First-principles data

We ran HSE06 on a (101̄) slab of BaAg₂GeSeS₃ (space group P1, triclinic) (a half-occupied layer of Ba termination above S, from the bulk band edges) and found that its surface ionization potential (IP) is 3.4 eV.

We ran PBEsol on a (110) slab of strontium tin telluride SrSn₂Te₃ (space group Pmc2₁, orthorhombic) (thickness t = 12.1 Å) and found that its surface ionization potential (IP) is 4.3 eV.

When a (110) slab of LiSi₂N₃ (space group Cmc2₁, orthorhombic) is calculated with r²SCAN+rVV10, the surface ionization potential (IP) is 5.7 eV.

When a (010) slab of chromium tin oxide CrSnO₄ (space group P2₁/c, monoclinic) (O termination above O and CrSn, from the bulk band edges) is calculated with HSE06, the surface ionization potential (IP) is 7.5 eV.

We ran HSE06 on a (101̄0) slab of CsSb(PO₄)₂ (space group P3̄, trigonal) (O (out of PO₂) termination above PO (out of PO₂) and O, from the bulk band edges) and found that its surface ionization potential (IP) is 9.3 eV.

We ran r²SCAN on the (100) surface of Ba3Sn2O7 (space group I4/mmm) (ending in Ba3Sn2O7 over Ba3Sn2O7, from the bulk band edges) and found that its surface ionization potential (IP) is 4.8 eV.

When a (001) slab of silver indium gallium telluride AgInGa₄Te₈ (space group C2, monoclinic) (a half-occupied layer of Te termination above Te and AgGa, from the bulk band edges) is calculated with r²SCAN+rVV10, the surface ionization potential (IP) is 5.7 eV.

When the (111) surface of Ti(AsO4)F (space group C2/c) (ending in O over F and AsO, from the bulk band edges) is calculated with r²SCAN, the surface ionization potential (IP) is 9.7 eV.

When a (011̄2) slab of calcite-type gallium orthoborate (a half-occupied layer of BO termination above O, from the bulk band edges) is calculated with HSE06, the surface ionization potential (IP) is 9.8 eV.

We ran r²SCAN+rVV10 on a (110) slab of magnesium mercury telluride MgHg₂Te₃ (space group Cmc2₁, orthorhombic) (MgHgTe₂ termination above Hg₂Te₂, from the bulk band edges) and found that its surface ionization potential (IP) is 5.3 eV.

When a (110) slab of LiZrRhPb intermetallic (space group F4̄3m, cubic) (thickness t = 11.5 Å) is calculated with HISS+SOC, the surface ionization potential (IP) is 3.2 eV.

We ran r²SCAN+rVV10 on a (100) slab of C₈H₈DyNO₉ (space group P1̄, triclinic) (H (out of HO) termination above H, H, O (out of HO) and CH, from the bulk band edges) (remark: 4f levels left out) and found that its surface ionization potential (IP) is 5.7 eV.

When a (110) slab of calcium gallium antimonide Ca₅Ga₂Sb₆ (space group Pbam, orthorhombic) (Ga termination above Sb, from the bulk band edges) is calculated with HSE06, the surface ionization potential (IP) is 4.6 eV.

When a (101) slab of calcium aluminum nitride Ca₃Al₂N₄ (space group C2/c, monoclinic) (Al termination above N, from the bulk band edges) is calculated with r²SCAN, the surface ionization potential (IP) is 3.2 eV.

We ran r²SCAN+rVV10 on a (103̄) slab of C₉H₄FeN₂O₄ (space group P2₁/c, monoclinic) (O (out of ON) termination above H, C (out of FeC₂ON), a half-occupied layer of C₄O₂H₂, FeCON (out of FeC₂ON), C₂OH, ON, C₆H₂, N (out of ON) and C₂OH, from the bulk band edges) and found that its surface ionization potential (IP) is 4.8 eV.

We ran r²SCAN on a (111) slab of cubic zirconium oxide sulfide (3 S termination above 3 Zr, from the bulk band edges) and found that its surface ionization potential (IP) is 7.1 eV.

When a (010) slab of CaScO(BO₃) (space group Pnma, orthorhombic) (a half-occupied layer of CaScO(BO3) termination above CaScO(BO3), from the bulk band edges) is calculated with HSE06, the surface ionization potential (IP) is 6.2 eV.

We ran r²SCAN on a (101) slab of CoGe (cobalt monogermanide) (space group Pnma, orthorhombic) (Ge termination above Ge and 2 Co, from the bulk band edges) and found that its surface ionization potential (IP) is 4.9 eV.

When the (10-10) surface of BiB2O4F (space group P32) (ending in O over BiF (out of BiF2) and B, from the bulk band edges) is calculated with r²SCAN, the surface ionization potential (IP) is 7.7 eV.

We ran r²SCAN+U on a (110) slab of popovite (Cu₅O₂(AsO₄)₂) and found that its surface ionization potential (IP) is 6.9 eV.

We ran HSE06 on the (110) surface of CuSi2P3 (space group Cc) (ending in Cu over P and Cu, from the bulk band edges) and found that its surface ionization potential (IP) is 4.8 eV.

When a (010) slab of C₄H₆ClCuN₁₀ (space group P2/c, monoclinic) (Cl termination above a half-occupied layer of H and 2 C, from the bulk band edges) is calculated with r²SCAN+rVV10, the surface ionization potential (IP) is 5.8 eV.

When a (001) slab of barium manganese phosphide BaMn₂P₂ (space group I4/mmm, tetragonal) (a half-occupied layer of Ba termination above P, from the bulk band edges) is calculated with HSE06 (remark: The ionisation energy lies outside the usual range, so it may be wrong), the surface ionization potential (IP) is 1.4 eV.

We ran HSE12s on a (112̄0) slab of K₄MgCdSn₂ intermetallic (space group P6̄m2, hexagonal) (thickness t = 7.8 Å) and found that its surface ionization potential (IP) is 2.7 eV.

We ran HSE06 on the (102) surface of BaV3O8 (space group P-1) (ending in half a plane of O over O, from the bulk band edges) and found that its surface ionization potential (IP) is 7.8 eV.

We ran r²SCAN on a (010) slab of LiSrBS₃ (space group Pnma, orthorhombic) (a half-occupied layer of Li termination above S, from the bulk band edges) and found that its surface ionization potential (IP) is 5.6 eV.

When the (01-11) surface of Dy2O2(CN2) (space group P-3m1) (ending in O over N, from the bulk band edges) is calculated with HSE06 (remark: 4f levels left out), the surface ionization potential (IP) is 6.4 eV.

In the lab, ZnO (P63mc) shows a surface ionisation energy of 7.92 eV. When a (100) slab of ZnO (zinc monoxide) (space group Pbca, orthorhombic) (thickness t = 8.2 Å) is calculated with optB86b-vdW, the surface ionization potential (IP) is 5.7 eV.

When a (111) slab of antifluorite diberyllium carbide is calculated with r²SCAN+rVV10, the surface ionization potential (IP) is 3.5 eV.

We ran PBEsol on the (010) surface of Al2O3 (space group P21/c) (12.0 Å film) and found that its surface ionization potential (IP) is 7.3 eV.

We ran TM on the (100) surface of Pb2SeTe (space group Pmn21) (4.5 Å film) and found that its surface ionization potential (IP) is 4.8 eV.

We ran r²SCAN+U on a (0001) slab of lanthanum magnesium vanadium oxide La₂MgVO₆ (space group R3̄, rhombohedral) (a half-occupied layer of Mg termination above LaO₃, from the bulk band edges) and found that its surface ionization potential (IP) is 3.0 eV.